compound & space group & functional & remark & result \\
\hline
tetragonal CoCr$_2$Rh$_4$V & I4/mmm & SOGGA11 & another spin order may be lower & total magnetic moment 1.18 μB/formula unit \\
orthorhombic GeMoO$_{10}$Ti$_2$Tl$_2$ & Pna2$_1$ & r²SCAN+U & - & magnetic moment 0.00 μB per formula unit \\
FeGa & P6/mmm & r²SCAN+SOC & other calculations of this phase find no net moment & magnetic moment 2.00 μB/formula unit \\
hexagonal Se$_6$Te$_2$VW$_3$ & P-6m2 & mBEEF & another spin order may be lower & net magnetic moment 1.00 μB/formula unit \\
Ba3RuNb4O14F & P4bm & r²SCAN & - & net magnetic moment 0.00 μB per formula unit \\
orthorhombic Hf$_2$O$_8$TiV & Immm & HSE & another spin order may be lower & magnetic moment 1.00 μB/formula unit \\
rhombohedral AuF$_6$Ru & R-3 & SOGGA & not the ground state & magnetic moment 3.00 μB per formula unit \\
NaHSe & Ama2 & r²SCAN+rVV10 & - & net moment per formula unit 0.00 μB \\